DFT results

r²SCAN, harmonic gives Y3Cu3Sb4 (I-43d) (element: Sb) an upper edge divided by lower edge of the lowest-frequency gap in the r2SCAN phonon spectrum (set to 1 without a gap) of 1, a r2SCAN zero-point vibrational energy of 24.8 meV atom⁻¹, a vib. entropy (298 K, r2SCAN) of 379 J/(mol K), a Sb phonon band center from r2SCAN of 124 cm⁻¹, a mean force constant of Sb (r2SCAN) of 121 N/m and a r2SCAN rms vibrational amplitude of Sb per Cartesian direction at 0 K of 0.0354 Å.

r²SCAN, harmonic predicts that ZrCu2Be3 (P6/mmm) has an upper edge divided by lower edge of the lowest-frequency gap in the r2SCAN phonon spectrum (set to 1 without a gap) of 1.04, a r2SCAN zero-point vibrational energy of 57.8 meV atom⁻¹ and a vib. entropy (298 K, r2SCAN) of 125.4 J/(mol K).

r²SCAN, harmonic gives Bi₂O₂S (Pnnm) (element: O) an upper edge divided by lower edge of the lowest-frequency gap in the r2SCAN phonon spectrum (set to 1 without a gap) of 1, a r2SCAN zero-point vibrational energy of 39.8 meV atom⁻¹, a vib. entropy (298 K, r2SCAN) of 166.0 J/(mol K), a harmonic heat capacity CV at 298 K (r2SCAN) of 111.0 J/(mol K), an O phonon band center from r2SCAN of 368 cm⁻¹ and a r2SCAN rms vibrational amplitude of O per Cartesian direction at 298 K of 0.098 Å.

r²SCAN, harmonic predicts that OSc (Fm3̄m) has an upper edge divided by lower edge of the lowest-frequency gap in the r2SCAN phonon spectrum (set to 1 without a gap) of 1.42, a r2SCAN zero-point vibrational energy of 57.5 meV atom⁻¹, a vib. entropy (298 K, r2SCAN) of 39.6 J/(mol K) and a harmonic heat capacity CV at 298 K (r2SCAN) of 40.8 J/(mol K).

r²SCAN, harmonic gives H₉LaRe (P6̄m2) (element: H) an upper edge divided by lower edge of the lowest-frequency gap in the r2SCAN phonon spectrum (set to 1 without a gap) of 2.52, a r2SCAN zero-point vibrational energy of 174.8 meV atom⁻¹, a vib. entropy (298 K, r2SCAN) of 118 J/(mol K), a H phonon band center from r2SCAN of 1124 cm⁻¹, a mean force constant of H (r2SCAN) of 90 N/m and a r2SCAN rms vibrational amplitude of H per Cartesian direction at 0 K of 0.1394 Å.

r²SCAN, harmonic predicts that YRh2Zn3 (Pma2) (element: Y) has an upper edge divided by lower edge of the lowest-frequency gap in the r2SCAN phonon spectrum (set to 1 without a gap) of 1, a r2SCAN zero-point vibrational energy of 27.7 meV atom⁻¹, a vib. entropy (298 K, r2SCAN) of 219.0 J/(mol K), an Y phonon band center from r2SCAN of 109 cm⁻¹, a mean force constant of Y (r2SCAN) of 74 N/m and a r2SCAN rms vibrational amplitude of Y per Cartesian direction at 0 K of 0.0468 Å.

r²SCAN, harmonic predicts that O₇Pb₂Sm₂ (Fd3̄m) (element: Sm) has an upper edge divided by lower edge of the lowest-frequency gap in the r2SCAN phonon spectrum (set to 1 without a gap) of 1.05, a r2SCAN zero-point vibrational energy of 54.7 meV atom⁻¹, a vib. entropy (298 K, r2SCAN) of 262 J/(mol K), a Sm phonon band center from r2SCAN of 122 cm⁻¹, a mean force constant of Sm (r2SCAN) of 164 N/m and a r2SCAN rms vibrational amplitude of Sm per Cartesian direction at 0 K of 0.0328 Å.

r²SCAN+rVV10, harmonic gives chalcopyrite-type GeP₂Zn (element: Ge) an upper edge divided by lower edge of the lowest-frequency gap in the r2SCAN phonon spectrum (set to 1 without a gap) of 1.26, a r2SCAN zero-point vibrational energy of 46.1 meV atom⁻¹, a vib. entropy (298 K, r2SCAN) of 104.0 J/(mol K), a Ge phonon band center from r2SCAN of 200 cm⁻¹, a mean force constant of Ge (r2SCAN) of 221 N/m and a r2SCAN rms vibrational amplitude of Ge per Cartesian direction at 0 K of 0.0395 Å. In experiments on it, the standard entropy is 121.4 J/(mol K).

r²SCAN, harmonic gives LiO₄PZn (Pnma) an upper edge divided by lower edge of the lowest-frequency gap in the r2SCAN phonon spectrum (set to 1 without a gap) of 1.04, a r2SCAN zero-point vibrational energy of 84.4 meV atom⁻¹ and a vib. entropy (298 K, r2SCAN) of 116.9 J/(mol K).

r²SCAN, harmonic predicts that H₃PdSr (Pm3̄m) has an upper edge divided by lower edge of the lowest-frequency gap in the r2SCAN phonon spectrum (set to 1 without a gap) of 1.72, a r2SCAN zero-point vibrational energy of 100.9 meV atom⁻¹ and a vib. entropy (298 K, r2SCAN) of 88.5 J/(mol K).

r²SCAN, harmonic gives PtScZn (Cmcm) an upper edge divided by lower edge of the lowest-frequency gap in the r2SCAN phonon spectrum (set to 1 without a gap) of 1.14, a r2SCAN zero-point vibrational energy of 27.8 meV atom⁻¹ and a vib. entropy (298 K, r2SCAN) of 108.3 J/(mol K).

r²SCAN+rVV10, harmonic gives PbGeF8 (C2/m) an upper edge divided by lower edge of the lowest-frequency gap in the r2SCAN phonon spectrum (set to 1 without a gap) of 1.15, a r2SCAN zero-point vibrational energy of 55.3 meV atom⁻¹ and a vib. entropy (298 K, r2SCAN) of 255 J/(mol K).

r²SCAN+rVV10, harmonic predicts that CsOH·2H₂O (I4mm) has an upper edge divided by lower edge of the lowest-frequency gap in the r2SCAN phonon spectrum (set to 1 without a gap) of 1.2, a r2SCAN zero-point vibrational energy of 195.0 meV atom⁻¹ and a vib. entropy (298 K, r2SCAN) of 158.4 J/(mol K).

r²SCAN+D4, harmonic gives Br₂Li₄Se (R3m) an upper edge divided by lower edge of the lowest-frequency gap in the r2SCAN phonon spectrum (set to 1 without a gap) of 1.26, a r2SCAN zero-point vibrational energy of 39.6 meV atom⁻¹ and a vib. entropy (298 K, r2SCAN) of 221.2 J/(mol K).

r²SCAN, harmonic predicts that F₄O₄Sr₃W (P4̄3m) has an upper edge divided by lower edge of the lowest-frequency gap in the r2SCAN phonon spectrum (set to 1 without a gap) of 1.23, a r2SCAN zero-point vibrational energy of 53.0 meV atom⁻¹ and a vib. entropy (298 K, r2SCAN) of 319 J/(mol K).

r²SCAN+rVV10, harmonic predicts that Ba₂O₄Ti (Cmcm) has an upper edge divided by lower edge of the lowest-frequency gap in the r2SCAN phonon spectrum (set to 1 without a gap) of 1.01, a r2SCAN zero-point vibrational energy of 52.2 meV atom⁻¹ and a vib. entropy (298 K, r2SCAN) of 170.1 J/(mol K). In the lab, Ba2O4Ti (P21/c) shows a standard entropy of 196.65 J/(mol K) (298 K).